Calculated properties

Task: estimate the r2SCAN + SOC result for PbCuEr (space group P6$_3$mc) (remark: The undoped crystal's own electrons and holes change the coefficient by 10 μV/K or more up to 10²⁰ per cm³ at 300 K, up to 10²¹ at 600 K and up to 10²¹ at 900 K, and the second set's often at heavier doping and lower temperature too. Those values, of which some even have their sign reversed, hang on the overlap, and on giving electrons and holes the same relaxation time. r2SCAN can close a real gap. In the DFT code and without spin-orbit coupling, HSE06 gives these bands no gap).
Answer: intrinsic Seebeck coefficient at 300 K with DOS scattering 3 uV/K, intrinsic Seebeck coefficient at 600 K with DOS scattering 10 uV/K and intrinsic Seebeck coefficient at 900 K with DOS scattering 13 uV/K

Q: What does HSE06 + SOC give for SnBeAg$_2$Se$_4$ (space group I$\bar{4}$)?
A: The intrinsic Seebeck coefficient at 900 K with DOS scattering is -766 uV/K.

Task: estimate the HSE06 + SOC result for WSe$_2$ (space group P6$_3$mc).
Answer: intrinsic Seebeck coefficient at 900 K with DOS scattering 341 uV/K

Task: estimate the r2SCAN + SOC result for Ca5Al2Sb6 (space group Pbam) (remark: The undoped crystal's own electrons and holes change the coefficient by 10 μV/K or more up to 10¹⁹ per cm³ at 600 K and up to 10²⁰ at 900 K, and the second set's often at heavier doping and lower temperature too. Those values hang on the gap, and on giving electrons and holes the same relaxation time. r2SCAN usually makes a gap too narrow. HSE06 gives these bands a gap of 0.55 eV).
Answer: intrinsic Seebeck coefficient at 300 K with DOS scattering -159 uV/K, intrinsic Seebeck coefficient at 600 K with DOS scattering -49 uV/K and intrinsic Seebeck coefficient at 900 K with DOS scattering 22 uV/K

Task: estimate the r2SCAN + SOC result for In$_4$CdAs$_4$Se (space group R3m) (remark: The undoped crystal's own electrons and holes change the coefficient by 10 μV/K or more up to 10¹⁸ per cm³ at 300 K, up to 10¹⁹ at 600 K and up to 10²⁰ at 900 K, and the second set's often at heavier doping and lower temperature too. Those values, of which some even have their sign reversed, hang on the gap, and on giving electrons and holes the same relaxation time. r2SCAN usually makes a gap too narrow. HSE06 gives these bands a gap of 0.35 eV).
Answer: intrinsic Seebeck coefficient at 300 K with DOS scattering -98 uV/K, intrinsic Seebeck coefficient at 600 K with DOS scattering -55 uV/K and intrinsic Seebeck coefficient at 900 K with DOS scattering -46 uV/K

Task: estimate the r2SCAN + SOC result for Sn$_5$Bi$_2$S$_8$ (space group P$\bar{3}$m1) (remark: The undoped crystal's own electrons and holes change the coefficient by 10 μV/K or more up to 10²⁰ per cm³ at 300 K, up to 10²⁰ at 600 K and up to 10²⁰ at 900 K, and the second set's often at heavier doping and lower temperature too. Those values hang on the overlap, and on giving electrons and holes the same relaxation time. r2SCAN can close a real gap. HSE06 gives these bands no gap).
Answer: intrinsic Seebeck coefficient at 300 K with DOS scattering 2 uV/K, intrinsic Seebeck coefficient at 600 K with DOS scattering -13 uV/K and intrinsic Seebeck coefficient at 900 K with DOS scattering -15 uV/K

Task: estimate the r2SCAN + SOC result for ordered Sn$_{0.75}$Ge$_{0.25}$O$_2$ (space group Immm).
Answer: intrinsic Seebeck coefficient at 900 K with DOS scattering -1006 uV/K

Task: estimate the r2SCAN + SOC result for Ge2AsS2 (space group C2/m) (remark: The undoped crystal's own electrons and holes change the coefficient by 10 μV/K or more up to 10²¹ per cm³ at 300 K, up to 10²¹ at 600 K and up to 10²¹ at 900 K, and the second set's often at heavier doping and lower temperature too. Those values hang on the overlap, and on giving electrons and holes the same relaxation time. r2SCAN can close a real gap. HSE06 gives these bands no gap).
Answer: intrinsic Seebeck coefficient at 300 K with DOS scattering 2 uV/K, intrinsic Seebeck coefficient at 600 K with DOS scattering 4 uV/K and intrinsic Seebeck coefficient at 900 K with DOS scattering 5 uV/K

Q: What does r2SCAN + SOC give for SnCuPr (space group P6$_3$/mmc) (remark: The undoped crystal's own electrons and holes change the coefficient by 10 μV/K or more up to 10²¹ per cm³ at 300 K, up to 10²¹ at 600 K and up to 10²¹ at 900 K, and the second set's often at heavier doping and lower temperature too. Those values, of which some even have their sign reversed, hang on the overlap, and on giving electrons and holes the same relaxation time. r2SCAN can close a real gap. In the DFT code and without spin-orbit coupling, HSE06 gives these bands no gap)?
A: The intrinsic Seebeck coefficient at 300 K with DOS scattering is 21 uV/K, the intrinsic Seebeck coefficient at 600 K with DOS scattering is 32 uV/K and the intrinsic Seebeck coefficient at 900 K with DOS scattering is 34 uV/K.

Task: estimate the HSE06 + SOC result for SbSe2 (space group C2/m).
Answer: intrinsic Seebeck coefficient at 600 K with DOS scattering -876 uV/K and intrinsic Seebeck coefficient at 900 K with DOS scattering -568 uV/K

Q: What does r2SCAN + SOC give for NaBeSb (space group P63/mmc) (remark: The undoped crystal's own electrons and holes change the coefficient by 10 μV/K or more up to 10¹⁸ per cm³ at 900 K, and the second set's often at heavier doping and lower temperature too. Those values hang on the gap, and on giving electrons and holes the same relaxation time. r2SCAN usually makes a gap too narrow. HSE06 gives these bands a gap of 1.27 eV)?
A: The intrinsic Seebeck coefficient at 600 K with DOS scattering is 750 uV/K and the intrinsic Seebeck coefficient at 900 K with DOS scattering is 494 uV/K.

Q: What does r2SCAN + SOC give for LiBiPd2O4 (space group P4/nmm) (remark: The undoped crystal's own electrons and holes change the coefficient by 10 μV/K or more up to 10¹⁸ per cm³ at 600 K and up to 10¹⁹ at 900 K, and the second set's often at heavier doping and lower temperature too. Those values, of which some even have their sign reversed, hang on the gap, and on giving electrons and holes the same relaxation time. r2SCAN usually makes a gap too narrow. HSE06 gives these bands a gap of 1.66 eV)?
A: The intrinsic Seebeck coefficient at 300 K with DOS scattering is -410 uV/K, the intrinsic Seebeck coefficient at 600 K with DOS scattering is -244 uV/K and the intrinsic Seebeck coefficient at 900 K with DOS scattering is -196 uV/K.

Task: estimate the r2SCAN + SOC result for alpha-B (space group R$\bar{3}$m).
Answer: intrinsic Seebeck coefficient at 900 K with DOS scattering 885 uV/K

Task: estimate the HSE06 + SOC result for Ga$_2$Ca$_3$As$_4$ (space group Pnnm).
Answer: intrinsic Seebeck coefficient at 600 K with DOS scattering -394 uV/K and intrinsic Seebeck coefficient at 900 K with DOS scattering -210 uV/K

Task: estimate the HSE06 + SOC result for GaGeTe (space group R$\bar{3}$m).
Answer: intrinsic Seebeck coefficient at 600 K with DOS scattering 455 uV/K and intrinsic Seebeck coefficient at 900 K with DOS scattering 278 uV/K

Q: What does r2SCAN + SOC give for stibnite Sb2S3 (space group Pnma)?
A: The intrinsic Seebeck coefficient at 900 K with DOS scattering is -623 uV/K.

Q: What does r2SCAN + SOC give for YLaO$_2$Te (space group I4mm)?
A: The intrinsic Seebeck coefficient at 900 K with DOS scattering is 710 uV/K.

Task: estimate the r2SCAN + SOC result for RuAl2 (space group Fddd) (remark: The undoped crystal's own electrons and holes change the coefficient by 10 μV/K or more up to 10¹⁸ per cm³ at 300 K, up to 10¹⁹ at 600 K and up to 10¹⁹ at 900 K, and the second set's often at heavier doping and lower temperature too. Those values hang on the gap, and on giving electrons and holes the same relaxation time. HSE06 gives these bands a gap of 0.58 eV).
Answer: intrinsic Seebeck coefficient at 300 K with DOS scattering 291 uV/K, intrinsic Seebeck coefficient at 600 K with DOS scattering 172 uV/K and intrinsic Seebeck coefficient at 900 K with DOS scattering 131 uV/K

Task: estimate the HSE06 + SOC result for anti-K2NiF4-type Bi$_2$Ca$_4$O.
Answer: intrinsic Seebeck coefficient at 600 K with DOS scattering -148 uV/K and intrinsic Seebeck coefficient at 900 K with DOS scattering -64 uV/K

Task: estimate the r2SCAN + SOC result for InBi$_3$S$_6$ (space group R3m) (remark: The undoped crystal's own electrons and holes change the coefficient by 10 μV/K or more up to 10¹⁸ per cm³ at 600 K and up to 10¹⁹ at 900 K, and the second set's often at heavier doping and lower temperature too. Those values, of which some even have their sign reversed, hang on the gap, and on giving electrons and holes the same relaxation time. r2SCAN usually makes a gap too narrow. HSE06 gives these bands a gap of 0.81 eV).
Answer: intrinsic Seebeck coefficient at 300 K with DOS scattering -829 uV/K, intrinsic Seebeck coefficient at 600 K with DOS scattering -500 uV/K and intrinsic Seebeck coefficient at 900 K with DOS scattering -361 uV/K

Q: What does HSE06 + SOC give for arsenopyrite-type RhP$_2$ (space group P2$_1$/c)?
A: The intrinsic Seebeck coefficient at 600 K with DOS scattering is 676 uV/K and the intrinsic Seebeck coefficient at 900 K with DOS scattering is 470 uV/K.

Task: estimate the r2SCAN + SOC result for Ba$_6$TeSe$_2$S$_3$ (space group C2/m).
Answer: intrinsic Seebeck coefficient at 900 K with DOS scattering -604 uV/K

Task: estimate the r2SCAN + SOC result for BiLaO$_4$ (space group P2$_1$/c) (remark: The undoped crystal's own electrons and holes change the coefficient by 10 μV/K or more up to 10¹⁸ per cm³ at 900 K, and the second set's often at heavier doping and lower temperature too. Those values hang on the gap, and on giving electrons and holes the same relaxation time. r2SCAN usually makes a gap too narrow. HSE06 gives these bands a gap of 2.23 eV).
Answer: intrinsic Seebeck coefficient at 900 K with DOS scattering -743 uV/K

Task: estimate the r2SCAN + SOC result for GaBiS$_3$ (space group Ama2).
Answer: intrinsic Seebeck coefficient at 900 K with DOS scattering -798 uV/K

Task: estimate the r2SCAN + SOC result for HgCu$_2$GeTeS$_3$ (space group Cm) (remark: The undoped crystal's own electrons and holes change the coefficient by 10 μV/K or more up to 10¹⁸ per cm³ at 300 K, up to 10¹⁹ at 600 K and up to 10²⁰ at 900 K, and the second set's often at heavier doping and lower temperature too. Those values, of which some even have their sign reversed, hang on the gap, and on giving electrons and holes the same relaxation time. r2SCAN usually makes a gap too narrow. HSE06 gives these bands a gap of 0.80 eV).
Answer: intrinsic Seebeck coefficient at 300 K with DOS scattering -294 uV/K, intrinsic Seebeck coefficient at 600 K with DOS scattering -130 uV/K and intrinsic Seebeck coefficient at 900 K with DOS scattering -92 uV/K

Task: estimate the HSE06 + SOC result for ordered Sc$_2$Se$_{0.5}$S$_{2.5}$ (space group C2/m).
Answer: intrinsic Seebeck coefficient at 600 K with DOS scattering -606 uV/K and intrinsic Seebeck coefficient at 900 K with DOS scattering -517 uV/K

Q: What does HSE06 + SOC give for HgAg$_2$SiSe$_2$S$_2$ (space group C2)?
A: The intrinsic Seebeck coefficient at 900 K with DOS scattering is -689 uV/K.

Q: What does r2SCAN + SOC give for Ba2ScTaS6 (space group P21/c) (remark: The undoped crystal's own electrons and holes change the coefficient by 10 μV/K or more up to 10¹⁹ per cm³ at 900 K, and the second set's often at heavier doping and lower temperature too. Those values, of which some even have their sign reversed, hang on the gap, and on giving electrons and holes the same relaxation time. r2SCAN usually makes a gap too narrow. HSE06 gives these bands a gap of 1.47 eV)?
A: The intrinsic Seebeck coefficient at 600 K with DOS scattering is -820 uV/K and the intrinsic Seebeck coefficient at 900 K with DOS scattering is -592 uV/K.

Q: What does r2SCAN + SOC give for RhLa$_3$O$_6$ (space group R$\bar{3}$) (remark: The undoped crystal's own electrons and holes change the coefficient by 10 μV/K or more up to 10¹⁸ per cm³ at 900 K, and the second set's often at heavier doping and lower temperature too. Those values hang on the gap, and on giving electrons and holes the same relaxation time. r2SCAN usually makes a gap too narrow. HSE06 gives these bands a gap of 3.23 eV; The holes are so heavy that they may hop rather than move in bands, which the calculation assumes)?
A: The intrinsic Seebeck coefficient at 900 K with DOS scattering is -630 uV/K.

Q: What does r2SCAN + SOC give for ZnLaPO (space group P4/nmm) (remark: The undoped crystal's own electrons and holes change the coefficient by 10 μV/K or more up to 10¹⁸ per cm³ at 900 K, and the second set's often at heavier doping and lower temperature too. Those values hang on the gap, and on giving electrons and holes the same relaxation time. r2SCAN usually makes a gap too narrow. HSE06 gives these bands a gap of 1.40 eV)?
A: The intrinsic Seebeck coefficient at 600 K with DOS scattering is -725 uV/K and the intrinsic Seebeck coefficient at 900 K with DOS scattering is -497 uV/K.

Q: What does HSE06 + SOC give for HgAg$_2$GeTe$_3$Se (space group Cm)?
A: The intrinsic Seebeck coefficient at 300 K with DOS scattering is -572 uV/K, the intrinsic Seebeck coefficient at 600 K with DOS scattering is -316 uV/K and the intrinsic Seebeck coefficient at 900 K with DOS scattering is -218 uV/K.

Task: estimate the r2SCAN + SOC result for PdNi$_3$Ti$_2$HfAs$_4$ (space group Pm) (remark: The undoped crystal's own electrons and holes change the coefficient by 10 μV/K or more up to 10²⁰ per cm³ at 300 K, up to 10²¹ at 600 K and up to 10²¹ at 900 K, and the second set's often at heavier doping and lower temperature too. Those values, of which some even have their sign reversed, hang on the overlap, and on giving electrons and holes the same relaxation time. r2SCAN can close a real gap. HSE06 gives these bands no gap).
Answer: intrinsic Seebeck coefficient at 300 K with DOS scattering 23 uV/K, intrinsic Seebeck coefficient at 600 K with DOS scattering 35 uV/K and intrinsic Seebeck coefficient at 900 K with DOS scattering 41 uV/K